- double perovskite Ca₂ScNbO₆, holes: r2SCAN with spin–orbit coupling (remark: The holes are so heavy that they may hop rather than move in bands, which the calculation assumes) thermoelectric power (TEP) at 900 K with doping of 1e+18 per cubic centimetre 930 uV/K, thermoelectric power (TEP) at 900 K with doping of 1e+19 per cubic centimetre 732 uV/K, thermoelectric power (TEP) at 900 K with doping of 1e+20 per cubic centimetre 534 uV/K, thermoelectric power (TEP) at 900 K with doping of 1e+21 per cubic centimetre 337 uV/K
- potassium thallium oxide (KTlO) (space group No. 12), holes: HSE06 with spin–orbit coupling thermoelectric power (TEP) at 900 K with doping of 1e+18 per cubic centimetre 744 uV/K, thermoelectric power (TEP) at 900 K with doping of 1e+19 per cubic centimetre 546 uV/K, thermoelectric power (TEP) at 900 K with doping of 1e+20 per cubic centimetre 349 uV/K, thermoelectric power (TEP) at 900 K with doping of 1e+21 per cubic centimetre 160 uV/K
- Pd₃P₂Se₆S₂ (space group No. 164), holes: r2SCAN with spin–orbit coupling (remark: The undoped crystal's own electrons and holes change the coefficient by 10 μV/K or more up to 10¹⁸ per cm³ at 900 K, and the second set's often at heavier doping and lower temperature too. Those values hang on the gap, and on giving electrons and holes the same relaxation time. r2SCAN usually makes a gap too narrow. HSE06 gives these bands a gap of 2.07 eV) thermoelectric power (TEP) at 900 K with doping of 1e+18 per cubic centimetre 720 uV/K, thermoelectric power (TEP) at 900 K with doping of 1e+19 per cubic centimetre 550 uV/K, thermoelectric power (TEP) at 900 K with doping of 1e+20 per cubic centimetre 354 uV/K, thermoelectric power (TEP) at 900 K with doping of 1e+21 per cubic centimetre 170 uV/K
- yttrium molybdenum oxide (Y₆MoO₁₂) (space group No. 148), holes: HSE06 with spin–orbit coupling thermoelectric power (TEP) at 900 K with doping of 1e+18 per cubic centimetre 849 uV/K, thermoelectric power (TEP) at 900 K with doping of 1e+19 per cubic centimetre 650 uV/K, thermoelectric power (TEP) at 900 K with doping of 1e+20 per cubic centimetre 452 uV/K, thermoelectric power (TEP) at 900 K with doping of 1e+21 per cubic centimetre 252 uV/K